DFT results

GGA-PBEsol predicts that ZrGeTe (P4/nmm, #129) has a unit-cell volume (6 atoms) of 126.5 Å³ and a volume per atom of 21.08 Å³.